First-principles data

We ran r2SCAN+rVV10 on Zn4MnTe4Se (I-4) and found that its separation of the two highest valence bands in the VBM spin channel is 0.00 eV. When BaCuBSe3 (C2/m, no. 12) is calculated with r2SCAN, the atomic volume is 25.1 Å³/atom. We ran r2SCAN on Ga2TiO5 (C2/c, no. 15) and found that its average on-site IFC (Ga) is 268 N/m, its average on-site IFC (Ti) is 311 N/m and its average on-site IFC (O) is 229 N/m. We ran r2SCAN+rVV10 on Rb2Ac2HfSe6 (C2/m) and found that its NN Hf–Se separation is 2.70 angstrom, its NN Ac–Se separation is 3.08 angstrom and its NN Rb–Se separation is 3.41 angstrom. When Nb2CuGa3 (P6_3/mmc, no. 194) is calculated with r2SCAN, the Re εr at 633 nm wavelength is 10 and the imaginary dielectric function ε2(633 nm) is 24. When CoNiAl (I4mm, no. 107) is calculated with PBEsol, the formation energy per atom is -0.31 eV per atom. We ran r2SCAN+rVV10 on AgNb3VS8 (R3m) and found that its magnetization is 0.096 T and its spin polarization ratio at the Fermi level is -27 %. We ran r2SCAN + spin-orbit coupling on VCr2Ir3 (Cmmm, no. 65) and found that its MAE density is 10.7 MJ/m³ and its magnetic anisotropy ΔE is 2.7 meV per magnetic atom. We ran r2SCAN+U on SrMnO4 (P2_1/c, no. 14) and found that its abs(CQ) for Mn is 74.7 MHz and its position of the highest-frequency peak in the manganese NQR spectrum is 21.0 MHz. When the Sc_Al–Ti_Al complex in AlN is calculated with r2SCAN, the E_bind ((Sc_Al-Ti_Al)^+ formed from Sc_Al^0 + Ti_Al^+, energy released on pairing) is 0.07 eV, the E_bind ((Sc_Al-Ti_Al)^0 formed from Sc_Al^0 + Ti_Al^0, energy released on pairing) is 0.14 eV and the E_bind ((Sc_Al-Ti_Al)^- formed from Sc_Al^0 + Ti_Al^-, energy released on pairing) is 0.37 eV. When Co4PdPtNi6 (P3m1, no. 156) (periodic 1/1 multilayer) is calculated with PET-OMat-S (machine-learned potential), the elastic stiffness constant C44 is 76.36 GPa, the Poisson's ratio (Voigt–Reuss–Hill average) is 0.290, the longitudinal sound velocity vl (polycrystalline) is 5.481 km s⁻¹, the shear sound speed (polycrystalline) is 2.979 km s⁻¹ and the Debye temperature ΘD from the average sound velocity is 434.7 K. We ran r2SCAN on Cd3ZnTe2S2 (Pmm2) and found that its directional harmonic mean hole mass ⟨1/mh*⟩⁻¹ is 0.260 m_e, its maximum phonon frequency at Γ (simulation cell) is 275.9 1/cm and its alloy formation enthalpy from the Pmm2 parent compounds Cd3ZnS4 and Cd3ZnTe4 is 40.86 meV/atom. When C24H28N2 (P-1, no. 2) is calculated with r2SCAN+rVV10, the E_hull is 133 meV/atom, the cohesive energy is 4.87 eV per atom and the ρ is 1.27 g/cm^3. When KCdZnBr5 (C2/c, no. 15) is calculated with r2SCAN+rVV10, the NN Zn–Br separation is 2.40 angstrom, the NN Cd–Br separation is 2.64 angstrom and the NN K–Br separation is 3.23 angstrom. When W(BO3)2 (C2/m) is calculated with r2SCAN+rVV10, the electron effective mass m* is 0.86 m_e. We ran r2SCAN on neutral v_Ti in Ti6O (P-31c, no. 163) (Ti-rich regime) and found that its formation energy E_f is 2.88 eV.